First-principles data

- orthorhombic ThRu₂B₂ (Fddd, No. 70): the RPA on the volume (on r2SCAN's orbitals) volume by the RPA 14.83 Å³ per atom